Calculated properties

r²SCAN predicts that Ca2Rh5SiB2 (space group P4/mbm) has a real permittivity ε′ at 633 nm of 4.0 and an optical dielectric constant (imaginary part, 633 nm) of 16.
r²SCAN predicts that La2PdCu3Ge4 (space group P-4m2) has a real permittivity ε′ at 633 nm of 0.53 and an optical dielectric constant (imaginary part, 633 nm) of 17.
r²SCAN gives SrLaCo$_{2}$Si$_{2}$ (space group P4mm) a real permittivity ε′ at 633 nm of -1.1 and an optical dielectric constant (imaginary part, 633 nm) of 16.
r²SCAN predicts that Hf$_{4}$RhIr$_{2}$ (space group R-3m) has a real permittivity ε′ at 633 nm of -0.25 and an optical dielectric constant (imaginary part, 633 nm) of 17.
r²SCAN gives TaNbVRu (space group F-43m) a real permittivity ε′ at 633 nm of 0.64 and an optical dielectric constant (imaginary part, 633 nm) of 42.
r²SCAN gives ZnInGa$_{6}$ (space group P4/mmm) a real permittivity ε′ at 633 nm of -58 and an optical dielectric constant (imaginary part, 633 nm) of 18.
r²SCAN gives Cr$_{2}$CoIr (space group P4/mmm) a real permittivity ε′ at 633 nm of 7.7 and an optical dielectric constant (imaginary part, 633 nm) of 28.
r²SCAN predicts that PtCuZn2 (space group Pmmn) has a real permittivity ε′ at 633 nm of -14 and an optical dielectric constant (imaginary part, 633 nm) of 8.8.
r²SCAN predicts that Fe2P-type Mn$_{2}$P has a real permittivity ε′ at 633 nm of 0.37 and an optical dielectric constant (imaginary part, 633 nm) of 21.
r²SCAN predicts that BaPdPtGa$_{3}$ (space group Cmcm) has a real permittivity ε′ at 633 nm of 1.5 and an optical dielectric constant (imaginary part, 633 nm) of 18.
r²SCAN gives Nb$_{2}$IrPd (space group P4/mmm) a real permittivity ε′ at 633 nm of -3.7 and an optical dielectric constant (imaginary part, 633 nm) of 37.
r²SCAN gives Ti$_{2}$Ir$_{3}$In$_{2}$ (space group R-3m) a real permittivity ε′ at 633 nm of 13 and an optical dielectric constant (imaginary part, 633 nm) of 17.
r²SCAN predicts that Ag$_{3}$Au (space group I4/mmm) has a real permittivity ε′ at 633 nm of -17 and an optical dielectric constant (imaginary part, 633 nm) of 2.1.
r²SCAN predicts that La$_{2}$MgZn$_{4}$In$_{3}$ (space group P-4m2) has a real permittivity ε′ at 633 nm of -0.69 and an optical dielectric constant (imaginary part, 633 nm) of 22.
r²SCAN+rVV10 gives RbLiTlSe$_{2}$ (space group C2/m) a real permittivity ε′ at 633 nm of 4.1 and an optical dielectric constant (imaginary part, 633 nm) of 1.0.
r²SCAN gives La$_{3}$Ta$_{2}$N$_{6}$ (space group I4/mmm) a real permittivity ε′ at 633 nm of 7.8 and an optical dielectric constant (imaginary part, 633 nm) of 1.7.
r²SCAN gives Mg$_{2}$CuAg (space group Fm-3m) a real permittivity ε′ at 633 nm of -12 and an optical dielectric constant (imaginary part, 633 nm) of 24.
r²SCAN predicts that PtCu$_{2}$Sn$_{4}$ (space group R-3m) has a real permittivity ε′ at 633 nm of -11 and an optical dielectric constant (imaginary part, 633 nm) of 25.
r²SCAN predicts that MnCo$_{2}$Zn (space group P4/mmm) has a real permittivity ε′ at 633 nm of 2.2 and an optical dielectric constant (imaginary part, 633 nm) of 24.
r²SCAN gives Mg$_{2}$In$_{9}$Ga (space group P4/mmm) a real permittivity ε′ at 633 nm of -43 and an optical dielectric constant (imaginary part, 633 nm) of 14.
r²SCAN gives LaMgAuSn (space group F-43m) a real permittivity ε′ at 633 nm of -6.7 and an optical dielectric constant (imaginary part, 633 nm) of 22.
r²SCAN predicts that Y4Mg3 (space group P6/mmm) has a real permittivity ε′ at 633 nm of -7.4 and an optical dielectric constant (imaginary part, 633 nm) of 16.
r²SCAN predicts that Pd$_{2}$TiIn (space group P6$_{3}$/mmc) has a real permittivity ε′ at 633 nm of -0.10 and an optical dielectric constant (imaginary part, 633 nm) of 20.
r²SCAN predicts that Ru$_{2}$HfSi (space group Cmcm) has a real permittivity ε′ at 633 nm of 15 and an optical dielectric constant (imaginary part, 633 nm) of 21.